Computed values

According to r2SCAN, Y12Fe6Bi (Im-3) has a cell volume (Z = 2) of 961.4 Å³.
According to HSE06, Cl7Nb3Se5 (P2_1/m, monoclinic) (remark: it relaxed far from the starting structure) has a cell volume of 929.7 Å³ and a number of atoms in the cell of 30.
According to PBEsol, Pb2CGe (R3m) has a unit cell volume (hexagonal axes) of 295.1 Å³ and a number of formula units Z of 3.
According to vdW-DF3-opt2, InO3P (P2_1, monoclinic) has a conventional cell volume of 158.0 Å³ and a number of formula units Z of 2.
According to PET-OMat-S (machine-learned potential), Al2AsP (Cm, monoclinic) has a unit cell volume of 531.7 Å³ and a number of atoms in the cell of 24.
At the r2SCAN level, Ga2AlB2As5 (Cm) shows a cell volume (Z = 2) of 377.0 Å³.
According to r2SCAN, EuZnSi (P63/mmc) has a volume of the conventional unit cell of 132.0 Å³ and a number of atoms in the cell of 6.
According to r2SCAN, GaInSTe2 (Cc, monoclinic) has a conventional cell volume (Z = 4) of 638.9 Å³ and a volume per atom of 31.94 Å³.
According to PBE+D3(BJ), Hf4S5Se3 (Cm, monoclinic) has a volume of the conventional unit cell of 544.1 Å³, a number of formula units Z of 2 and a volume per atom of 22.67 Å³.
At the PET-OMat-S (machine-learned potential) level, Ag4Au2MgPd (Fmmm, orthorhombic) shows a unit-cell volume (Z = 4) of 557.9 Å³.
According to PET-OMAD-S (machine-learned potential), CaN4Sb4Sr3 (Cm, monoclinic) has a unit cell volume of 541.5 Å³ and a number of formula units Z of 2.
According to HSE06, GaBP2 (P3m1) has a cell volume (8 atoms) of 125.8 Å³ and a volume per atom of 15.73 Å³.
According to r2SCAN, Sr3IrN3 (P63/m) has a volume of the unit cell of 271.5 Å³ and a number of atoms in the cell of 14.
According to PBEsol, Mo2Si10W3 (C2/m, monoclinic) has a volume of the conventional unit cell of 400.3 Å³, a number of formula units Z of 2 and a volume per atom of 13.34 Å³.
According to HSE06+D3(BJ), C2F6O6S2Zn (R-3, rhombohedral) has a conventional cell volume (hexagonal axes, Z = 3) of 668.3 Å³.
At the PBEsol level, BiCuMg (P4/nmm, tetragonal) shows a volume of the conventional unit cell (6 atoms) of 124.7 Å³.